Compound & Space group & System & Functional & Remark & Result \\
\hline
KLiSnF4 & P21/m & - & r²SCAN & - & b-axis electron effective mass 0.69 m0; a-axis electron effective mass 0.81 m0; electron effective mass perpendicular to the ab plane 16 m0 \\
Cs2Hf3O6(O2) & Immm & - & r²SCAN0 & - & mean atomic volume 21.1 Å3/atom \\
C2 I1 La1 O6 & No. 15 & - & r²SCAN with spin–orbit coupling & - & r²SCAN energy gap with spin-orbit interaction 3.21 eV \\
Bi2 Ga1 Mg1 & No. 123 & - & r²SCAN+rVV10 & - & ε″ (interband, 3 eV) 14; ε″ (interband, 5 eV) 4.2 \\
Ba2Au3ZnIn4 & P-4m2 & - & r²SCAN & - & formation energy from the elements -0.59 eV atom⁻¹ \\
In5 Te6 & No. 12 & - & r²SCAN+rVV10 & - & net spin moment 0.00 μB/atom \\
HfNi7 & P-6m2 & +2.4% shear strain between [1-100] and [0001] & vdW-DF2 & - & D(E) averaged from about 0.2 eV below to about 0.2 eV above EF 1.668 states/eV per atom; spin polarization ratio near the Fermi energy -23.36 %; maximum spin magnetic moment on a single atom 0.145 μB \\
B1 Cs1 O8 P2 Zn1 & No. 2 & - & r²SCAN & - & u_rms(Cs) along a at 298 K 0.153 Å; rms vibrational amplitude of Cs in the b direction at 298 K 0.155 Å; square root of the c-axis mean-square displacement (MSD) of Cs at 298 K 0.170 Å; u_rms(Zn) along a at 298 K 0.108 Å; rms vibrational amplitude of Zn in the b direction at 298 K 0.105 Å; square root of the c-axis mean-square displacement (MSD) of Zn at 298 K 0.099 Å \\
CsErMnCl6 & P312 & - & r²SCAN+U+rVV10 & 4f levels left out & theoretical VBM–CBM gap 4.66 eV \\
Ga1 Si1 W1 & No. 129 & - & r²SCAN & - & formation energy from the elements -0.10 eV atom⁻¹ \\
Ba3 S6 Y2 & No. 139 & - & r²SCAN-L & - & mean atomic volume 30.1 Å3/atom \\
PrHg(111) (Pm-3m) on a SrCaSi(001) (Pnma) substrate & - & - & r²SCAN+rVV10 & - & shortest nearest-neighbor distance across the interface 2.74 Å; interfacial dipole 1.37 eV \\